{"formula": "W2RuCo3", "sg": "R-3m", "xc": "PBEsol", "remark": "doubtful: two programs disagree under PBEsol", "largest spin moment on one atom [μB]": 0.189}
{"formula": "GdLuO3", "sg": "P-3m1", "case": "2 + 2 superlattice", "xc": "r2SCANh", "largest spin moment on one atom [μB]": 6.776}
{"formula": "CsRbNp2Cu2S6", "sg": "Amm2", "xc": "HSE06", "largest spin moment on one atom [μB]": 2.913}
{"formula": "lanthanum iron aluminum oxide La2FeAlO6", "sg": "I4/m, No. 87", "case": "(100) surface, 10.8 Å film", "xc": "r2SCAN", "remark": "not the ground state; doubtful: the result may have an error that comes from the set-up or the analysis", "largest spin moment on one atom [μB]": 4.017}
{"formula": "strontium chromium iron oxide Sr4CrFeO6", "sg": "C2/m, No. 12", "case": "-0.8% uniaxial strain along [001]", "xc": "vdW-DF2", "largest spin moment on one atom [μB]": 3.245}
{"formula": "C4H10Br2CuN10", "sg": "P-1", "case": "at 2 GPa", "xc": "HSE06+D3(BJ)", "largest spin moment on one atom [μB]": 0.666}
{"formula": "TiReSeTe3", "sg": "P3m1", "xc": "SOGGA", "remark": "doubtful", "largest spin moment on one atom [μB]": 0.101}
{"formula": "indium manganese gallium chloride InMnGaCl6", "sg": "P312, No. 149", "case": "spins alternating (10-11) planes", "xc": "r2SCAN", "largest spin moment on one atom [μB]": 4.492}
{"formula": "W-Co-Al compound WCo4Al", "sg": "F-43m, No. 216", "xc": "PBEsol", "remark": "doubtful", "largest spin moment on one atom [μB]": 0.371}
{"formula": "lead manganese fluoride PbMn2F6", "sg": "P-31m, No. 162", "xc": "r2SCAN+rVV10", "largest spin moment on one atom [μB]": 4.605}
{"formula": "LiSmTeSe", "sg": "R3m", "case": "1 + 1 superlattice", "xc": "HSE06", "largest spin moment on one atom [μB]": 4.978}
{"formula": "andalusite (Al2SiO5)", "case": "Sb on the Si site, 1 in 4", "xc": "MS2", "remark": "doubtful: differences from other cells or methods may come from unequal k-meshes, smearings or other settings", "largest spin moment on one atom [μB]": 0.201}